[PET-OMAD-S (machine-learned potential)] CuInSe2 (space group P3m1): energy of formation = -0.3 eV per atom [experiment: CuInSe2 (I-42d): formation enthalpy -200 kJ/mol, or -0.52 eV/atom]
[r2SCAN+rVV10] Pb3As2 (space group R-3m): energy of formation = -0.1 eV per atom
[r2SCAN+rVV10] AgCdAlTe3 (space group C2221): energy of formation = -0.4 eV per atom
[DFT-r2SCAN] Au7Ag2 (space group P-31m): energy of formation = 0.0 eV per atom
[DFT (LDA)] TlAsP2S6 (space group P21) (remark: doubtful: it includes the strain energy of another functional's geometry): energy of formation = -0.3 eV per atom
[DFT (LDA)] HfSn2PtS8 (space group C2/m) (remark: doubtful: it includes the strain energy of another functional's geometry): energy of formation = -0.8 eV per atom
[r2SCAN+rVV10] Ag2PbSbCl8 (space group P2/m): energy of formation = -0.9 eV per atom
[r2SCAN+rVV10] Fe3CrC2O4F12 (space group Cm): energy of formation = -2.3 eV per atom
[DFT-r2SCAN] Cs5RbAu2O (space group I4mm): energy of formation = -0.5 eV per atom
[DFT-r2SCAN] V2RuPt2 (space group C2/m): energy of formation = -0.4 eV per atom
[DFT-r2SCAN] RaCoAm2S5 (space group I4/mcm): energy of formation = -1.7 eV per atom
[DFT-r2SCAN] Ni5InCu4Bi2 (space group Cm): energy of formation = 0.1 eV per atom